1. GeTaS4 (space group Amm2): r2SCAN+rVV10 calculated VBM–CBM gap 0.00 eV
2. LuCuO2 (space group R-3m): r2SCAN stiffness coefficient c11 203 GPa, stiffness coefficient c12 68.7 GPa, stiffness coefficient c13 101 GPa, stiffness coefficient c33 324 GPa, stiffness coefficient c44 16.1 GPa, stiffness coefficient c14 -2.0 GPa
3. C12H8Br2CoN4 (space group P-1): r2SCAN+rVV10 minimum C–H interatomic distance 1.08 angstrom, minimum C–N interatomic distance 1.16 angstrom, shortest C–C bond length 1.38 angstrom, minimum Co–N interatomic distance 2.11 angstrom, minimum Co–Br interatomic distance 2.58 angstrom
4. SrSbS2F (space group P-1), S on the F site, on the 2i (0.0, 0.25, 1.0) site: HSE06 (+3/+1) CTL above the VBM 0.56 eV, (+3/+1) CTL below the CBM 1.50 eV, (+1/−1) CTL above the VBM 1.54 eV, (+1/−1) CTL below the CBM 0.52 eV